When orthorhombic FrK₃I₄ (No. 65) is calculated with PET-MAD-S 1.6 (machine-learned potential), the conventional cell volume (16 atoms) is 793.1 Å³ and the volume per atom is 49.57 Å³. When monoclinic PtNi₃ (No. 12) is calculated with EAM (force field), the conventional cell volume (Z = 4) is 183.4 Å³. We ran r²SCAN on tetragonal Mn₂FeRuNi₂Ga₂ (No. 115) and found that its unit cell volume is 97.77 Å³, its number of atoms in the cell is 8 and its volume per atom is 12.22 Å³. When monoclinic Zr₄Si₅Ge₃ (No. 8) is calculated with MACE-MPA-0 (machine-learned potential), the volume of the unit cell is 412.4 Å³ and the number of formula units Z is 2. When Ca2Tc3O8 (C2/m) is calculated with r²SCAN, the cell volume V (Z = 2) is 328.4 Å³ and the volume per atom is 12.63 Å³. When Cs2HgSe (Pm-3m) is calculated with MACE-MPA-0 (machine-learned potential), the volume of the conventional unit cell (Z = 4) is 718.2 Å³. When Sr2ZrNbO6 (P4/mmm) is calculated with GGA-PBEsol, the conventional cell volume is 135.3 Å³ and the number of atoms in the cell is 10. We ran PBEsol+D3(BJ) on cubic antiperovskite K₃OI and found that its conventional cell volume is 136.6 Å³ and its number of atoms in the cell is 5. When orthorhombic Ti₂O₃ (No. 60) is calculated with GGA-PBEsol, the unit cell volume is 198.2 Å³ and the number of atoms in the cell is 20. When monoclinic Ta₁₂FeOsRu₂ (No. 8) is calculated with optPBE-vdW, the volume of the conventional unit cell (32 atoms) is 541.8 Å³. When orthorhombic Cr₃GaB₄ (No. 47) is calculated with PET-OMat-S (machine-learned potential), the volume of the unit cell (Z = 1) is 70.58 Å³. We ran vdW-DF on P (P2/m) and found that its cell volume V (4 atoms) is 91.49 Å³. We ran PET-MAD-S 1.6 (machine-learned potential) on hexagonal YN (No. 194) and found that its unit cell volume is 68.67 Å³, its number of atoms in the cell is 4 and its volume per atom is 17.17 Å³. When monoclinic Y₂GeTe₄ (No. 8) is calculated with r²SCAN+rVV10, the unit-cell volume (84 atoms) is 2733 Å³. When ilmenite-type CaSnO₃ is calculated with HSE, the cell volume V (hexagonal axes) is 400.4 Å³, the number of formula units Z is 6 and the volume per atom is 13.35 Å³. When CoWO4(CO2) (Pc) is calculated with r²SCAN+U+rVV10, the unit-cell volume (36 atoms) is 425.9 Å³.